[DFT-r2SCAN] sodium lithium bismuth oxide Na₄LiBiO₅ (space group C2/m, #12): Bi quadrupolar coupling constant C_Q (absolute value) = 522 MHz, Bi NQR frequency ν_NQR (highest line) = 86.9 MHz
[DFT-r2SCAN] rubidium tantalum fluoride Rb₃TaF₈ (space group P6₃mc, #186): Ta quadrupolar coupling constant C_Q (absolute value) = 868 MHz, Ta NQR frequency ν_NQR (highest line) = 186 MHz